According to r²SCAN+rVV10 with HSE06 band edges, a La₂Si₂O₇(011) [P2₁/c]/NdGaO₃(100) [Pnma] junction (remark: 4f levels left out) has a VBO (La₂Si₂O₇ relative to NdGaO₃) of -0.284 eV and a CBO (La₂Si₂O₇ relative to NdGaO₃) of 0.989 eV.
According to r²SCAN+rVV10 with HSE06 band edges, a Mg₂Ge(110) [Fm-3m]/Ag₂SiO₃(011) [P2₁2₁2₁] junction has a VBO (Mg₂Ge relative to Ag₂SiO₃) of 1.81 eV and a CBO (Mg₂Ge relative to Ag₂SiO₃) of 0.210 eV.
At the r²SCAN+rVV10 with HSE06 band edges level, a HfSiO₄(100) [I4₁/amd]/MgH₂(110) [P4₂/mnm] junction shows a VBO (HfSiO₄ relative to MgH₂) of -2.19 eV and a CBO (HfSiO₄ relative to MgH₂) of 0.22 eV.
At the r²SCAN+rVV10 with HSE06 band edges level, P-4m2 Si3Ge(112) [diamond structure (110)] on R-3m Sr2NBr(10-14) shows a VBO (Si₃Ge relative to Sr₂NBr) of 0.65 eV and a CBO (Si₃Ge relative to Sr₂NBr) of -1.41 eV.
According to r²SCAN+rVV10 with HSE06 band edges, a SrTiO₃(110) [Pm-3m]/LaGaO₃(100) [Pnma] junction has a VBO (SrTiO₃ relative to LaGaO₃) of 0.295 eV and a CBO (SrTiO₃ relative to LaGaO₃) of -1.87 eV.
At the r²SCAN+rVV10 with HSE06 band edges level, R-3m MgB9N(0001) on P42/mnm SnO2(101) shows a VBO (MgB₉N relative to SnO₂) of 2.17 eV and a CBO (MgB₉N relative to SnO₂) of 1.67 eV.
At the r²SCAN+rVV10 with HSE06 band edges level, a HfGeTe₄(010) [Cmc2₁]/Ge(110) [Fd-3m] junction shows a VBO (HfGeTe₄ relative to Ge) of -0.406 eV and a CBO (HfGeTe₄ relative to Ge) of -0.425 eV.
At the r²SCAN+rVV10 with HSE06 band edges level, a MgO(100) [Fm-3m]/Cu₂CdSiTe₄(001) [I-42m] junction shows a VBO (MgO relative to Cu₂CdSiTe₄) of -2.71 eV and a CBO (MgO relative to Cu₂CdSiTe₄) of 2.85 eV.
At the r²SCAN+rVV10 with HSE06 band edges level, P63/mmc BN(0001) on Pnma ThSe2(001) shows a VBO (BN relative to ThSe₂) of -2.77 eV and a CBO (BN relative to ThSe₂) of 1.70 eV.
At the r²SCAN+rVV10 with HSE06 band edges level, a Te(10-10) [P3₁21]/HfZrO₄(110) [P-1] [baddeleyite (110)] junction shows a VBO (Te relative to HfZrO₄) of 2.46 eV and a CBO (Te relative to HfZrO₄) of -2.50 eV.
According to r²SCAN+rVV10 with HSE06 band edges, a ZnGa₂O₄(110) [Fd-3m]/Rb₂Se(110) [Fm-3m] junction, fit 2 has a VBO (ZnGa₂O₄ relative to Rb₂Se) of -2.09 eV and a CBO (ZnGa₂O₄ relative to Rb₂Se) of -0.303 eV.
At the r²SCAN+rVV10 with HSE06 band edges level, an Ag₂BaS₂(0001) [P-3m1]/MoS₂(0001) [R3m] junction shows a VBO (Ag₂BaS₂ relative to MoS₂) of 0.31 eV and a CBO (Ag₂BaS₂ relative to MoS₂) of 0.89 eV.
At the r²SCAN+rVV10 with HSE06 band edges level, a RuTe₂(100) [Pa-3]/CdTe(100) [F-43m] junction shows a VBO (RuTe₂ relative to CdTe) of 0.282 eV and a CBO (RuTe₂ relative to CdTe) of -0.308 eV.
According to r²SCAN+rVV10 with HSE06 band edges, Pm-3m CsPbF3(100) on P42/mmc PtS(101) has a VBO (CsPbF₃ relative to PtS) of -0.47 eV.
At the r²SCAN+rVV10 with HSE06 band edges level, a Li₂Te(110) [Fm-3m]/Na₂Se(110) [Fm-3m] junction, fit 3 shows a VBO (Li₂Te relative to Na₂Se) of 0.886 eV and a CBO (Li₂Te relative to Na₂Se) of 0.858 eV.
According to r²SCAN+rVV10 with HSE06 band edges, P-3m1 CaMg2Sb2(0001) on P-4m2 InGaP2(100) [zincblende (110)] has a VBO (CaMg₂Sb₂ relative to InGaP₂) of 0.52 eV and a CBO (CaMg₂Sb₂ relative to InGaP₂) of -0.09 eV.
In the lab, the interface of Ge with HfO2 shows a valence band offset of 3 eV (Ge's edge is the higher, film, oxide grown by MOCVD, internal photoemission) and a conduction band offset of 2 eV (HfO2's edge is the higher, film, oxide grown by ALD, internal photoemission). According to r²SCAN+rVV10 with HSE06 band edges, a HfO₂(101) [P4₂/nmc]/Ge(111) [Fd-3m] junction, fit 2 has a VBO (HfO₂ relative to Ge) of -4.17 eV and a CBO (HfO₂ relative to Ge) of 1.47 eV.
According to r²SCAN+rVV10 with HSE06 band edges, a RuS₂(100) [Pa-3]/In₂S₃(001) [I4₁/amd] junction has a VBO (RuS₂ relative to In₂S₃) of 0.688 eV and a CBO (RuS₂ relative to In₂S₃) of 0.506 eV.
According to r²SCAN+rVV10 with HSE06 band edges, a MgPdF₆(21-3-2) [R-3]/MgF₂(110) [P4₂/mnm] junction has a VBO (MgPdF₆ relative to MgF₂) of -0.148 eV and a CBO (MgPdF₆ relative to MgF₂) of -5.54 eV.
At the r²SCAN+rVV10 with HSE06 band edges level, a SiGe(110) [F-43m]/RbCl(100) [Fm-3m] junction, fit 4 shows a VBO (SiGe relative to RbCl) of 2.29 eV and a CBO (SiGe relative to RbCl) of -3.00 eV.
At the r²SCAN+rVV10 with HSE06 band edges level, a PdSe₂(001) [Pbca]/MoTe₂(0001) [P6₃/mmc] junction shows a VBO (PdSe₂ relative to MoTe₂) of 0.111 eV.
At the r²SCAN+rVV10 with HSE06 band edges level, a RbH(100) [Fm-3m]/SnO₂(100) [P4₂/mnm] junction shows a VBO (RbH relative to SnO₂) of 3.02 eV and a CBO (RbH relative to SnO₂) of 4.07 eV.
According to r²SCAN+rVV10 with HSE06 band edges, an AlN(11-20) [P6₃mc]/Cu₃NbS₄(110) [P-43m] junction has a VBO (AlN relative to Cu₃NbS₄) of -1.07 eV and a CBO (AlN relative to Cu₃NbS₄) of 2.00 eV.
According to r²SCAN+rVV10 with HSE06 band edges, a ScAlO₃(100) [Pnma]/InP(110) [F-43m] junction has a VBO (ScAlO₃ relative to InP) of -3.25 eV and a CBO (ScAlO₃ relative to InP) of 1.90 eV.
At the r²SCAN+rVV10 with HSE06 band edges level, P63/mmc InGaO3(11-20) on Fm-3m AgBr(110), fit 2 shows a VBO (InGaO₃ relative to AgBr) of -1.75 eV and a CBO (InGaO₃ relative to AgBr) of -0.400 eV.
At the r²SCAN+rVV10 with HSE06 band edges level, a MgF₂(110) [P4₂/mnm]/InVO₄(010) [Cmcm] junction shows a VBO (MgF₂ relative to InVO₄) of -0.32 eV and a CBO (MgF₂ relative to InVO₄) of 4.66 eV.
At the r²SCAN+rVV10 with HSE06 band edges level, a CaTe(100) [Fm-3m]/Sb₂Te₃(0001) [R-3m] junction shows a VBO (CaTe relative to Sb₂Te₃) of 0.157 eV and a CBO (CaTe relative to Sb₂Te₃) of 1.97 eV.
According to r²SCAN+rVV10 with HSE06 band edges, a Ga₂AsP(001) [P-4m2] [zincblende (100)]/AlP(100) [F-43m] junction, fit 2 (remark: not checked against measurements) has a VBO (Ga₂AsP relative to AlP) of 1.02 eV and a CBO (Ga₂AsP relative to AlP) of 0.51 eV.
In experiments on the interface of AlN with InN, the conduction band offset is 4 eV (AlN's edge is the higher, derived from XPS valence band offset, type-I). In experiments on the interface of InN with AlN, the valence band offset is 1.32 eV (in size, AlN/InN order; depends on growth order, in-situ XPS). At the r²SCAN+rVV10 with HSE06 band edges level, an InN(10-10) [P6₃mc]/AlN(10-10) [P6₃mc] junction shows a VBO (InN relative to AlN) of 1.24 eV and a CBO (InN relative to AlN) of -3.72 eV.
At the r²SCAN+rVV10 with HSE06 band edges level, a CaTiO₃(100) [Pnma]/GaSb(110) [F-43m] junction shows a VBO (CaTiO₃ relative to GaSb) of -3.88 eV and a CBO (CaTiO₃ relative to GaSb) of -0.565 eV.
According to r²SCAN+rVV10 with HSE06 band edges, a Ba₃P₄(010) [Fdd2]/CuGaS₂(101) [I-42d] junction has a VBO (Ba₃P₄ relative to CuGaS₂) of 0.483 eV and a CBO (Ba₃P₄ relative to CuGaS₂) of -0.630 eV.
According to r²SCAN+rVV10 with HSE06 band edges, a Te(10-10) [P3₁21]/Ga₂O₃(100) [C2/m] junction has a VBO (Te relative to Ga₂O₃) of 3.61 eV and a CBO (Te relative to Ga₂O₃) of -0.149 eV.